DFT results

compound, space group, theory, magnetic moment per formula unit [μB]
K₃InPu₂S₆, C2/m, r2SCAN+rVV10, 0.00
stannite-type Cu₂FeGeSe₄, -, HSE, 0.00